First-principles data

Calculations on MnPbTeO6 (P312) with LDA (remark: not the ground state) yield a magnetic moment per formula unit of 3.00 μB.
With HSE06, we obtain for K2Ca(CN2)2 (P-4) a magnetic moment per formula unit of 0.00 μB.
With r²SCAN, we obtain for Ta2Se (P4/nmm) a magnetic moment per formula unit of 0.00 μB.
With r²SCAN, we obtain for La2AlRuO6 (R-3) a magnetic moment per formula unit of 0.00 μB.